Simulation summary

r2SCAN, harmonic predicts that Ag (space group Pnnm) has a ratio of the lowest phonon gap's upper edge to its lower (1 if there is no gap) by r2SCAN of 1.04, a zero-point energy by r2SCAN of 19.4 meV per atom and a vibrational entropy at 298 K by r2SCAN of 44.5 J/(mol K). Experimentally, Ag (Fm-3m) has a standard entropy of 42.5 J/(mol K) (298 K).

DFT (r2SCAN) predicts that LaPdZn2 (space group Cmcm) has an energy above hull of 0.0 meV/atom, a cohesive energy of 3.36 eV/atom, a states at Fermi level of 0.45 per eV per atom, an unenhanced Sommerfeld coefficient of 4.24 mJ/(mol K²) and a density of 7.85 g/cm³.

DFT (r2SCAN) gives stoichiometric FeSn a volume change on forming from the elements of -6.70 %, a heat of formation of 1.186 kJ/mol, an energy above competing phases of 1.18 kJ/mol, a Young's modulus of 135 GPa, a bulk modulus of 94 GPa and a shear modulus of 54 GPa.

r2SCAN+U+rVV10 gives Rb3W2Cl9 (space group P63/mmc) an isochoric heat capacity (50 K) of 151 J/(mol K), an isochoric heat capacity (100 K) of 244 J/(mol K), an isochoric heat capacity (200 K) of 311 J/(mol K), an isochoric heat capacity (298 K) of 330 J/(mol K), an isochoric heat capacity (600 K) of 344 J/(mol K) and an isochoric heat capacity (1000 K) of 347 J/(mol K).